Computed values

compound	symmetry	functional	result
rhombohedral actinium technetium oxide (Ac₆TcO₁₂)	R3̄, No. 148	r²SCAN shifted to the HSE06 gap	n(E ⊥ c) at 589 nm 2.21; c-axis refractive index at 589 nm 2.14
C8H10CuN4O6	P-1	r²SCAN+rVV10 shifted to the HSE06 gap	refractive index at 589 nm nearly normal to the bc plane 1.49; refractive index n for 589 nm light polarised at 7° to the c axis 1.86; index of refraction at 9° to the b-axis for a wavelength of 589 nm 1.93